Crystal & Symmetry & Case & Method & Remark & Result \\
\hline
CaGeO3 perovskite & Pnma & La on Ca's site, in the growth that favours it most & r2SCAN with HSE06 band edges & further charges may be stable & formation energy with Fermi level at valence band top (charge +1) -2.81 eV; formation energy with Fermi level at valence band top (charge 0) 1.05 eV \\
MgNi$_6$ZnN$_2$ & Fm$\bar{3}$m, #225 & - & PBEsol & - & logarithmic mean energy of the phonons that couple 9.5 meV; London penetration depth without defects 92 nm; coherence length without defects 11 nm; spread of the superconducting gap over the Fermi surface 94 %; product of λ and the phonons' mean square energy 432 meV² \\
TiTeO$_3$F$_2$ & P2$_1$/m, #11 & - & r2SCAN+rVV10 & - & theoretical band gap 3.4 eV \\
InGa5P3Sb3 & P3m1 & - & r2SCAN & - & lattice constant a 4.127 Å; lattice constant c 20.63 Å; density 5.030 g/cm³; mean distance to the nearest neighbour 2.492 Å; shortest distance from Sb to its first shell of neighbours 2.580 Å; longest distance from Sb to its first shell of neighbours 2.716 Å \\
Zn$_2$CoF$_6$ & R$\bar{3}$m, #166 & - & r2SCAN+U & the magnetic order is undecided & net magnetic moment 0.3 μB per atom \\
Mn2CoGe & F-43m & -1% biaxial strain in the (001) plane & WC & doubtful & density of states within about 0.2 eV of the Fermi level 1.161 states/eV per atom; mean Fermi velocity 1.430 10⁵ m/s; spin polarisation near the Fermi level 7.94 %; largest spin moment on one atom 3.089 μB \\
Al$_3$BC$_3$ & R$\bar{3}$m, #166 & statistically disordered mixed crystal & HSE06 & The cell didn't keep the structure that is given, since its atoms lie 0.30 Å (rms) from their sites, so its values are those of a distorted form & theoretical band gap with spin-orbit coupling 1.99 eV \\
TiNi$_{14}$Ga & P4/mmm, #123 & - & r2SCAN & - & log moment slope with log volume 1.25; hydrostatic bulk modulus 209 GPa \\
K$_2$Th$_2$PuTe$_6$ & C2/m, #12 & - & r2SCAN+rVV10 & - & net magnetic moment 0.5 μB per atom \\
P6/mmm LaCu2(10-10) on Pnma LaYO3(100) & - & - & r2SCAN+rVV10 & this method failed a lab check: work of separation & work of separation 1.56 J/m² \\
BaSrS2 & P63/mmc & - & r2SCAN+rVV10 & - & elastic constant (C11) 80.1 GPa; elastic constant (C12) 32.8 GPa; elastic constant (C13) 31.0 GPa; elastic constant (C33) 95.6 GPa; elastic constant (C44) 33.9 GPa \\
La$_3$BiO$_7$ & Cmcm, #63 & - & r2SCAN shifted to the HSE06 gap & - & refractive index at long wavelengths 2.08; electronic permittivity 4.33; refractive index at 589 nm 2.15; birefringence at long wavelengths 0.024; birefringence at 589 nm 0.037; Abbe number 21 \\
SrNb$_4$O$_{11}$ & P6$_3$22, #182 & - & r2SCAN & elastically unstable & elastic constant (C11) 167 GPa; elastic constant (C12) 219 GPa; elastic constant (C13) 114 GPa; elastic constant (C33) 374 GPa; elastic constant (C44) 86.9 GPa \\
CaV$_2$O$_5$ & Pmmn, #59 & - & r2SCAN+U & - & bulk modulus 80 GPa \\
C & Fd$\bar{3}$m, #227 & substitutional N next to a C interstitial & HSE06 & - & net spin moment (charge +1) 0 μB; net spin moment (charge 0) 1 μB; net spin moment (charge -1) 0 μB \\
LaPtCu4 & P-6m2 & - & HSE06 & - & lowest optical phonon at the zone centre (negative if imaginary) 50.32 cm⁻¹ \\
FeGa$_3$ & P4$_2$/mnm, #136 & - & r2SCAN shifted to the HSE06 gap & - & refractive index at long wavelengths 4.22; electronic permittivity 17.8; refractive index at 589 nm 4.59; birefringence at long wavelengths 0.044; birefringence at 589 nm 0.744; onset of direct absorption at 1 per μm 1.59 eV \\
orthorhombic Sb$_2$Se$_3$(100)/orthorhombic PbZrO$_3$(100) & - & - & r2SCAN+rVV10 & - & work of separation 0.62 J/m²; shortest distance across 1.97 Å; interface dipole 0.63 eV \\
MoTe$_2$O$_7$ & P2$_1$/c, #14 & - & r2SCAN & - & elastic constant (C11) 47.7 GPa; elastic constant (C12) 12.8 GPa; elastic constant (C13) 20.7 GPa; elastic constant (C22) 37.3 GPa; elastic constant (C23) 27.2 GPa; elastic constant (C33) 79.7 GPa \\
CaMn$_2$As$_2$ & I4/mmm, #139 & - & r2SCAN & - & net magnetic moment 0.0 μB per atom \\
AgAlSeS & Cc, #9 & interstitial H atom & r2SCAN with HSE06 band edges & - & zero phonon line (electron capture at charge 0) 1.43 eV; relaxation energy (electron capture at charge 0) 1.13 eV; mean phonon energy (electron capture at charge 0) 28 meV; lower bound on the Huang Rhys factor (electron capture at charge 0) 40.3; classical barrier to nonradiative capture (electron capture at charge 0) 0.02 eV \\
TbRu2B2 (terbium ruthenium boride) & I4/mmm & - & r2SCAN & - & bulk modulus 127 GPa \\
half-Heusler TiCoSb & - & Ti monovacancy & r2SCAN with HSE06 band edges & - & emission width at 300 K (hole capture at charge -3) 0.23 eV \\
Cr2As & P4/nmm & - & r2SCAN & - & net magnetic moment 0.0 μB per atom \\
Ca$_5$MnO$_6$ & C2/m, #12 & - & r2SCAN+U & - & largest spin moment within a sphere 4.36 μB \\
Ba$_6$AlIn$_3$O$_{12}$ & Amm2, #38 & - & AK13 & - & theoretical band gap 2.0 eV \\
Tl$_3$NbSe$_3$S & R3m, #160 & - & r2SCAN+rVV10 & - & electron mass (in the ab plane) 1.1 m_e; electron mass (along c) 2.4 m_e \\
V$_2$OF$_4$ & C2/c, #15 & - & r2SCAN+U shifted to the HSE06 gap & - & theoretical onset above band gap 0.03 eV; onset of direct absorption at 10 per μm 2.93 eV; direct absorption at 589 nm 0.00 per μm; efficiency of an ideal solar cell 0.5 μm thick by direct absorption 5.4 % \\
NaLiPo & Pnma, #62 & - & r2SCAN+rVV10 & - & hole mass (along a) 0.32 m_e; hole mass (along c) 1.2 m_e; hole mass (along b) 2.9 m_e \\
ScFePd$_6$ & Fm$\bar{3}$m, #225 & - & r2SCAN & - & mean Bader charge (Sc) 1.65 e; mean Bader charge (Fe) 0.85 e; mean Bader charge (Pd) -0.42 e \\
BaBe(PO4)F & Cc & at 600 K & r2SCAN & - & cubic forces at classical thermal displacements percent of harmonic 20; four phonon percent of heat carrying phonons scattering 18; tunnelling percent of conductivity 35 \\
YMoN2 & Pnma & (101) surface & r2SCAN & - & surface energy 2.0 J/m² \\